Computed values

| Compound | Symmetry | Case | Method | Remark | Result |
|---|---|---|---|---|---|
| In4P2BiSb | P3m1 | - | DFT-PBEsol | - | formation energy -0.03 eV/atom |
| CoCu | Amm2 | - | DFT-r2SCAN | - | lowest optical phonon at the zone centre (negative if imaginary) -134.5 cm⁻¹ |
| Mg3MoN4 | Pmn21 | Va_Mg, 2a (0, 0.16, 0) | r2SCAN with HSE06 band edges | further charges may be stable | emission width at 300 K (electron capture at charge -1) 0.47 eV |
| ordered Sc0.875In0.125N | P4/mmm | - | DFT-PBEsol | - | bulk modulus 207 GPa |